Calculated properties

## Al4SnC4 (P63mc, hexagonal)
r2SCAN results
density: 4.06 g/cm3
signed distance to the hull of all other phases (positive above): 212 meV atom⁻¹
E_coh: 5.30 eV atom⁻¹

## CaYGe2 (C2/m, monoclinic)
r2SCAN results
density: 4.78 g/cm3
E_coh: 4.31 eV atom⁻¹
DOS at EF: 0.399 per eV per atom

## ZnSnO2 (Pnnm, orthorhombic)
r2SCAN results
density: 5.06 g/cm3
signed distance to the hull of all other phases (positive above): 98 meV atom⁻¹
E_coh: 4.02 eV atom⁻¹

## ordered CsSn0.5Ge0.5ClBr2 (Cm, monoclinic), 2 + 2 superlattice
PBEsol results
remark: doubtful: differences from other cells or methods may come from unequal k-meshes, smearings or other settings
density: 3.960 g/cm3
average distance from each atom to its closest neighbor: 2.851 Å
lattice constant a: 8.142 Å
b: 8.042 Å
lattice parameter c: 21.71 Å
β angle of the conventional unit cell: 90.23 degrees

## Ag2CuFeO4 (P2/m, monoclinic)
r2SCAN+U results
density: 6.74 g/cm3
DOS at EF: 0.335 per eV per atom

## glassy 78.8ZrO2–21.2La2O3 (mol%)
r2SCAN+rVV10 results
remark: a learned potential made the glass
density: 5.799 g/cm3
E: 122.397 GPa
average cation coordination: 6.676
average bond distance: 2.269 Å
energy of formation from the elements: -3.724 eV atom⁻¹

## Ba4Zr3O8Se2 (I4/mmm, tetragonal)
r2SCAN results
density: 6.03 g/cm3
signed distance to the hull of all other phases (positive above): 86 meV atom⁻¹
E_coh: 6.37 eV atom⁻¹

## EuTiO3 (I4/mcm)
r2SCAN results
density: 6.98 g/cm3
observed: EuTiO3 (perovskite type, Pm-3m): density 6.952 g/cm³ (X-ray cell volume)

## amorphous B40W32Mo18Si10
r2SCAN results
remark: a learned potential made the glass
density: 11.70 g/cm3
average coordination number: 10.6
average bond distance: 2.533 Å
energy of formation from the elements: -0.00756 eV atom⁻¹

## glassy Sb15Te75Se10
r2SCAN+rVV10 results
remark: a learned potential made the glass
density: 5.758 g/cm3
E: 20.250 GPa
average coordination number: 2.450
average bond distance: 2.844 Å
energy of formation from the elements: 0.053 eV atom⁻¹

## amorphous As21Se67S12
r2SCAN+rVV10 results
remark: a learned potential made the glass
density: 4.049 g/cm3
E: 12.371 GPa
average coordination number: 2.213
average bond distance: 2.364 Å
energy of formation from the elements: 0.027 eV atom⁻¹

## Mg2HfCrC2N2 (P63/mmc, hexagonal)
r2SCAN results
density: 6.40 g/cm3
signed distance to the hull of all other phases (positive above): 102 meV atom⁻¹
E_coh: 5.50 eV atom⁻¹
DOS at EF: 0.09 per eV per atom